| formula | symmetry | case | functional | remark | result |
|---|---|---|---|---|---|
| MnGe₂F₆ | C2/c, monoclinic | - | r2SCAN+U | - | mean Bader effective charge QB of Mn 1.67 e; mean Bader effective charge QB of Ge 1.52 e; mean Bader effective charge QB of F -0.79 e |
| rubidium lithium phosphide (RbLi₂P) | Pmmn, orthorhombic | - | r2SCAN shifted to the HSE06 gap | - | calculated optical absorption onset relative to Eg 0.51 eV; optical absorption edge at 10 μm⁻¹ (direct transitions only) 2.65 eV; direct absorption coefficient at 589 nm 1.8 per μm; ideal solar cell efficiency η (thickness L = 0.5 μm, direct absorption) 18.9 % |
| barium gadolinium indium selenide (Ba₂GdInSe₅) | Cmc2₁, orthorhombic | - | r2SCAN+rVV10 | - | T_MFA 3.8 K; θCW -4.2 K |
| copper magnesium gallium sulfide (CuMg₂GaS₄) | I-42m, tetragonal | nitrogen substituting for sulfur (N_S) | r2SCAN with HSE06 band edges | further charges may be stable | zero-phonon line for electron capture in charge state 0 1.92 eV; dFC (electron capture, initial charge state 0) 0.30 eV; average phonon energy for electron capture in charge state 0 50 meV; lower bound on the HR factor for electron capture at charge 0 5.9; classical barrier for electron capture by multiphonon emission at a center of charge 0 2.21 eV; peak photon energy emitted if electron capture by the 0 charge state is radiative 1.62 eV |
| La2Co3Sn | R-3m | - | DFT-r2SCAN | - | size of the Co NMR quadrupolar coupling CQ 22.4 MHz; frequency of the uppermost Co NQR line 4.45 MHz; EFG Vzz (Sn) 12.9 ×10²¹ V/m²; Sn-site field-gradient asymmetry parameter 0.00 |
| LaNi | Cmcm | - | DFT-r2SCAN | - | single-crystal elastic constant C44 23.5 GPa; single-crystal elastic constant C55 11.5 GPa; single-crystal elastic constant C66 12.8 GPa |
| Ca2Al3O5(OH)3 | Cmce | - | DFT-HSE06 | - | calculated band gap 6.34 eV |
| vanadium tungsten germanide (VWGe₄) | P4/mmm, tetragonal | (110) surface plane, d_slab = 4.6 Å | DFT-HSE06 | - | calculated band gap 0.00 eV |
| barium platinum americium oxide (Ba₂PtAmO₆) | C2/m, monoclinic | - | DFT-r2SCAN | - | cell volume per atom 14.8 Å3/atom |
| sodium yttrium protactinium sulfide (NaYPaS₄) | Imma, orthorhombic | - | r2SCAN+rVV10 | - | E above hull 80 meV per atom; E_coh 5.50 eV atom⁻¹; calculated density 4.11 g/cm3; heat of formation with spin-orbit effects included -1.981 eV atom⁻¹ |
| CdBe4Te5 | C2 | (301) surface | r2SCAN+rVV10 | - | surface IP 5.53 eV |
| chromium cobalt zinc carbide (CrCo₂ZnC) | P4/mmm, tetragonal | - | DFT-r2SCAN | - | unscreened free-carrier plasma energy ħω_p 3.57 eV; lowest of the three principal unscreened plasma energies 2.44 eV; lowest volume plasmon energy Ep 17.16 eV; αs (opaque sample) 47 %; visible light transmittance of a 10 nm film 24 %; width of the hyperbolic region 0.10 eV |
| Sc5SbTe5 | C2/m | - | r2SCAN+rVV10 | - | modulus of rigidity 37.9 GPa; Young's modulus E 93.4 GPa; Poisson ratio (ν) 0.23; calculated density 5.50 g/cm3; K 57.8 GPa; AU 0.81 |
| Mg₃Pd₁₂Ag intermetallic | P4/mmm, tetragonal | - | DFT-r2SCAN | - | average interband contribution to Im(ε) in the 800–2500 nm range 37 |
| nickel iron zinc nitride (NiFe₂ZnN) | P4/mmm, tetragonal | - | N12 | - | lowest optical phonon frequency at Γ (imaginary shown as negative) 147.3 1/cm |
| Pd5Cu3 | C2/m | - | rev-vdW-DF2 | doubtful: it includes the strain energy of another functional's geometry | formation energy 0.01 eV atom⁻¹ |